DFT-r2SCAN predicts that interstitial hydrogen (H(i)) in orthorhombic CoReP [Pnma] has a binding energy for single-H insertion of -1.50 eV, a relaxation volume of one H interstitial of 3.0 Å^3 and a difference in total cell magnetic moment (with minus without one interstitial H atom) of -0.02 μ_B.

DFT-r2SCAN gives interstitial H in Pd6Sn5 [C2/c] a binding energy for single-H insertion of -0.55 eV, a relaxation volume of one H interstitial of 2.5 Å^3 and a difference in total cell magnetic moment (with minus without one interstitial H atom) of 0.00 μ_B.

DFT-r2SCAN gives interstitial hydrogen (H(i)) in rhombohedral SnFe3 [R-3m] (remark: in a cell of 12 atoms) a binding energy for single-H insertion of -0.03 eV and a relaxation volume of one H interstitial of 2.1 Å^3.